Simulation summary

Calculations on CuZn2SnSe4 (I-42m, no. 121) with r2SCAN+rVV10 yield a T_lum (film thickness 10 nm) of 67 %, a bandwidth of hyperbolic dispersion of 0.28 eV and an average imaginary part of the interband relative permittivity (800–2500 nm) of 2.1.
With r2SCAN meta-GGA, we obtain for LaMg2N2 (P-3m1, no. 164) a T_lum (film thickness 10 nm) of 79 %, a bandwidth of hyperbolic dispersion of 1.43 eV and an average imaginary part of the interband relative permittivity (800–2500 nm) of 0.61.